According to DFT-PBEsol, Ba2H3N3Sr4 [C2/m] has an electron effective mass of 0.54 m₀.